DFT results

With r2SCAN meta-GGA, we obtain for thortveitite-type Co2P2O7 (remark: other calculations of this phase find no net moment) a magnetic moment of 6.00 μB per formula unit. Calculations on NiTa2O6 in C2/m with r2SCAN meta-GGA (remark: another spin order may be lower) yield a net magnetic moment of 2.00 μB per formula unit. Calculations on TcP4 in P-1 with r2SCAN meta-GGA yield a net moment per formula unit of 0.00 μB. With r2SCAN meta-GGA, we obtain for Mn2BeSi3 in I41md a total magnetic moment per formula unit of 0.00 μ_B. With DFT (PBEsol), we obtain for Mn2Ge in P-62m a total spin moment per formula unit of 5.55 μB. With r2SCAN meta-GGA, we obtain for Na5(HPO4)(PO4) in Cm a net moment of 0.00 μB/formula unit. With r2SCAN meta-GGA, we obtain for Rh2O3 in Ia-3 a net magnetic moment of 0.00 μB per formula unit. With r2SCAN+rVV10, we obtain for TiSe2 in R3m a net moment per formula unit of 0.00 μB. With rev-vdW-DF2, we obtain for IrCo7 in Fmmm (remark: another spin order may be lower) a magnetic moment of 11.13 μB/formula unit. Calculations on WIrCoCu in F-43m with r2SCAN meta-GGA (remark: doubtful; another spin order may be lower) yield a net magnetic moment of 1.20 μB per formula unit. Calculations on CdInAsTe in R3m with r2SCAN meta-GGA yield a total magnetic moment per formula unit of 0.00 μ_B. With r2SCAN+rVV10, we obtain for InBr3 in C2/m a total spin moment per formula unit of 0.00 μB. With r2SCAN meta-GGA, we obtain for CsCuMnF6 in C2/c (remark: the magnetic order is undecided) a total magnetic moment of 0.00 μB per formula unit. With DFT-LDA, we obtain for L11 CoPt a magnetic moment per formula unit of 2.09 μB. Calculations on Nd3N2SeBr in Pnma with r2SCAN+rVV10 (remark: 4f moments left out) yield a total magnetic moment per formula unit of 0.00 μ_B. Calculations on CdCrAlO4 in Imma with PBE+U (remark: another spin order may be lower) yield a magnetic moment of 3.00 μB per formula unit. Calculations on SnTeO4 in Cmcm with r2SCAN+rVV10 yield a total spin moment per formula unit of 0.00 μB. Calculations on Mn2CoPd9 in P4/mmm with DFT (PBEsol) yield a total spin moment of 11.95 μB per formula unit. With r2SCAN meta-GGA, we obtain for CaZn2As2 in P-3m1 a magnetic moment per formula unit of 0.00 μB. Calculations on ErNiSb2 in P4/nmm with r2SCAN meta-GGA (remark: 4f moments left out) yield a magnetic moment of 0.00 μB per formula unit. Calculations on Sc2Tl in P63/mmc with DFT (PBE) yield a magnetic moment per formula unit of 0.8 μB. With r2SCAN+rVV10, we obtain for RhSbTeO6 in P-31c a magnetic moment of 0.00 μB per formula unit. Calculations on Ho3Te2 in Pnma with r2SCAN meta-GGA (remark: 4f moments left out) yield a magnetic moment of 0.00 μB per formula unit. Calculations on Ti4NbN5 in R-3m with r2SCAN meta-GGA yield a total magnetic moment of 0.00 μB per formula unit. Calculations on CsW3O9 in P6/mmm with r2SCAN meta-GGA yield a total magnetic moment per formula unit of 0.00 μB. With HSE06 hybrid DFT, we obtain for SrNiO3 in Pm-3m (remark: doubtful) a total magnetic moment of 0.00 μB per formula unit. With r2SCAN+U+rVV10, we obtain for W2HI2Br3 in Ama2 a magnetic moment per formula unit of 0.00 μB. With r2SCAN meta-GGA, we obtain for KIrO3 in Pm-3m a magnetic moment of 1.94 μB per formula unit. With r2SCAN meta-GGA, we obtain for CoF2 in P42/mnm a total magnetic moment of 0.00 μB per formula unit. Calculations on Cs2Na3CoO4 in Ibam with PBE+U yield a total spin moment per formula unit of 0.00 μB. Calculations on Sr2ZnO3 in Cmc21 with r2SCAN meta-GGA yield a total magnetic moment of 0.00 μB per formula unit. With r2SCAN meta-GGA, we obtain for Na2(HF2)F2 in P2/m a magnetic moment of 1.00 μB/formula unit.